Compound & Space group & Method & E above hull [meV/atom] & Cohesion energy [eV/atom] & Electronic DOS g(E$_{F}$) [per eV per atom] & Bare Sommerfeld coefficient [mJ/(mol K²)] & ρ [g/cm3] \\
\hline
tetragonal AlFe$_{5}$Ti$_{4}$ & P4/mmm, tetragonal & r2SCAN meta-GGA & 50 & 4.79 & 0.22 & 5.3 & 6.65 \\
CaPd5Ga2 & Immm & r2SCAN meta-GGA & 50 & 4.20 & 0.27 & 5.04 & 8.55 \\